At the vdW-DF3-opt2 level, Si$_{5}$Sn [I-4m2] (remark: without LO-TO splitting) shows a maximum zone-center phonon frequency (no LO-TO splitting) of 471 cm^-1.